Calculated properties

Calculations on SnMnTl2I6 [R3] with r2SCAN+U+rVV10 shifted to the HSE06 gap yield a n⊥c (λ = 589 nm) of 2.68 and a refractive index along the c axis at 589 nm of 2.60.

With r2SCAN+rVV10 shifted to the HSE06 gap, we obtain for Au2K4SbP [Amm2] an a-axis refractive index at 589 nm of 3.57, a nb(589 nm) of 2.62 and a refractive index along the c axis at 589 nm of 3.63.

Calculations on C6H13InO3 [P1] with r2SCAN+rVV10 shifted to the HSE06 gap yield a refractive index n at 30° from [010] (λ = 589 nm) of 1.59, a refractive index at 589 nm in a direction 38° from the a axis of 1.61 and a refractive index at 589 nm in a direction 54° from the a axis of 1.64.

Calculations on TiNiTeO6 [P-31c] with r2SCAN+U shifted to the HSE06 gap yield a n⊥c (λ = 589 nm) of 2.23 and a refractive index along the c axis at 589 nm of 2.06.

With r2SCAN+U+rVV10 shifted to the HSE06 gap, we obtain for Fe2CdTlBr8 [P1] a refractive index n at 49° from [010] (λ = 589 nm) of 2.11, a refractive index n at 53° from [010] (λ = 589 nm) of 2.15 and a 589 nm refractive index for polarization 42° off the c-axis of 2.20.

Calculations on RhTlK2Cl6 [R-3] with r2SCAN+rVV10 shifted to the HSE06 gap yield a n⊥c (λ = 589 nm) of 2.14 and a refractive index along the c axis at 589 nm of 2.07.

Calculations on Ac2PbSrO6 [R3] with r2SCAN shifted to the HSE06 gap yield a n⊥c (λ = 589 nm) of 2.09 and a refractive index along the c axis at 589 nm of 2.05.

Calculations on Zn3Fr2F8 [C2/m] with r2SCAN shifted to the HSE06 gap yield a refractive index at 589 nm for light polarized almost perpendicular to the bc plane of 1.50, a 589 nm refractive index for polarization 5° off the c-axis of 1.52 and a nb(589 nm) of 1.52.

Calculations on C15H15NO6S [P-1] with r2SCAN+rVV10 shifted to the HSE06 gap yield a refractive index at 589 nm in a direction 57° from the a axis of 1.53, a refractive index n at 27° from [010] (λ = 589 nm) of 1.83 and a refractive index at 589 nm in a direction 45° from the a axis of 2.16.

Calculations on OsC6N4H8Cl4 [P-1] with r2SCAN+rVV10 shifted to the HSE06 gap yield a refractive index n at 22° from [010] (λ = 589 nm) of 1.95, a refractive index at 589 nm in a direction 32° from the a axis of 2.09 and a refractive index at 589 nm in a direction 59° from the a axis of 2.26.

Calculations on FrFePO4·6H2O [Imm2] with r2SCAN+U shifted to the HSE06 gap yield an a-axis refractive index at 589 nm of 1.56, a nb(589 nm) of 1.57 and a refractive index along the c axis at 589 nm of 1.57.

With r2SCAN+rVV10 shifted to the HSE06 gap, we obtain for C15H18N2O3 [P-1] a refractive index n at 21° from [010] (λ = 589 nm) of 1.61, a 589 nm refractive index for polarization 51° off the c-axis of 1.87 and a 589 nm refractive index for polarization 44° off the c-axis of 2.01.

With r2SCAN shifted to the HSE06 gap, we obtain for TaTiAlO6 [P4_2nm] a n⊥c (λ = 589 nm) of 2.20 and a refractive index along the c axis at 589 nm of 2.34.

With r2SCAN shifted to the HSE06 gap, we obtain for K2Pb(SeO3)2 [R-3m] a n⊥c (λ = 589 nm) of 1.92 and a refractive index along the c axis at 589 nm of 1.79.

Calculations on PuBeCsSe3 [P2_1/m] with r2SCAN+rVV10 shifted to the HSE06 gap yield a 589 nm refractive index for polarization 26° off the c-axis of 2.13, a refractive index at 589 nm in a direction 46° from the a axis of 2.44 and a nb(589 nm) of 2.63.

Calculations on Ac2CdMnO6 [C2/m] with r2SCAN+U shifted to the HSE06 gap yield a refractive index n at 19° from [010] (λ = 589 nm) of 2.34, a refractive index at 589 nm in a direction 33° from the a axis of 2.35 and a 589 nm refractive index for polarization 7° off the c-axis of 2.38.

With r2SCAN+rVV10 shifted to the HSE06 gap, we obtain for ScLuS2Br2 [Pmm2] an a-axis refractive index at 589 nm of 2.33, a nb(589 nm) of 2.40 and a refractive index along the c axis at 589 nm of 2.20.

Calculations on PuInCdBr6 [P-31c] with r2SCAN+rVV10 shifted to the HSE06 gap yield a n⊥c (λ = 589 nm) of 2.00 and a refractive index along the c axis at 589 nm of 1.98.

With r2SCAN+rVV10 shifted to the HSE06 gap, we obtain for C20H26FNO2 [P1] an index of refraction at 589 nm for light polarized almost perpendicular to the ac-plane of 1.58, a refractive index at 589 nm in a direction 37° from the a axis of 1.70 and a 589 nm refractive index for polarization 22° off the c-axis of 1.73.

Calculations on NbLi6RbO6 [R-3m] with r2SCAN shifted to the HSE06 gap yield a n⊥c (λ = 589 nm) of 1.89 and a refractive index along the c axis at 589 nm of 1.85.

Calculations on TiV3Sb2P6O24 [P1] with r2SCAN+U shifted to the HSE06 gap yield a refractive index at 589 nm in a direction 38° from the a axis of 1.56, a refractive index at 589 nm in a direction 57° from the a axis of 1.73 and a 589 nm refractive index for polarization 25° off the c-axis of 1.80.

Calculations on (N2H5)2(C6O4Cl2) [P2_1/c] with r2SCAN+rVV10 shifted to the HSE06 gap yield a 589 nm refractive index for polarization 23° off the c-axis of 1.74, a nb(589 nm) of 1.81 and a refractive index at 589 nm in a direction 12° from the a axis of 2.37.

With r2SCAN+rVV10 shifted to the HSE06 gap, we obtain for ZnInAsSe [R3m] a n⊥c (λ = 589 nm) of 3.17 and a refractive index along the c axis at 589 nm of 3.16.

Calculations on V4Ga3Cs3O16 [P-1] with r2SCAN shifted to the HSE06 gap yield a refractive index n at 23° from [010] (λ = 589 nm) of 1.87, a refractive index at 589 nm in a direction 31° from the a axis of 1.93 and a 589 nm refractive index for polarization 11° off the c-axis of 1.94.

Calculations on RuBa2F8 [C2/m] with r2SCAN shifted to the HSE06 gap yield a nb(589 nm) of 1.52, a 589 nm refractive index for polarization 48° off the c-axis of 1.55 and a refractive index at 589 nm in a direction 28° from the a axis of 1.59.

With r2SCAN+rVV10 shifted to the HSE06 gap, we obtain for C4H6AgN3O5 [Pnma] an a-axis refractive index at 589 nm of 1.75, a nb(589 nm) of 1.60 and a refractive index along the c axis at 589 nm of 1.77.

Calculations on IrClF4 [P2_1] with r2SCAN+rVV10 shifted to the HSE06 gap yield a refractive index at 589 nm in a direction 39° from the a axis of 2.03, a nb(589 nm) of 2.18 and a 589 nm refractive index for polarization 35° off the c-axis of 2.28.

Calculations on SnRbClF2 [Cm] with r2SCAN+rVV10 shifted to the HSE06 gap yield an index of refraction for 589 nm light polarized perpendicular to the bc-plane of 1.69, a nb(589 nm) of 1.71 and a refractive index along the c axis at 589 nm of 1.88.

Calculations on Cs2H2Po [C2/c] with r2SCAN+rVV10 shifted to the HSE06 gap yield a 589 nm refractive index for polarization 23° off the c-axis of 2.11, a nb(589 nm) of 2.14 and a refractive index at 589 nm in a direction 44° from the a axis of 2.15.

Calculations on Sr3SbBO3 [P6_3/mmc] with r2SCAN shifted to the HSE06 gap yield a n⊥c (λ = 589 nm) of 2.41 and a refractive index along the c axis at 589 nm of 2.35.

With r2SCAN+U shifted to the HSE06 gap, we obtain for FeGeO3 clinopyroxene [C2/c] a refractive index at 589 nm in a direction 37° from the a axis of 1.95, a nb(589 nm) of 1.96 and a 589 nm refractive index for polarization 49° off the c-axis of 2.00.

Calculations on MgGaO4B [Pnma] with r2SCAN shifted to the HSE06 gap yield an a-axis refractive index at 589 nm of 1.77, a nb(589 nm) of 1.73 and a refractive index along the c axis at 589 nm of 1.75.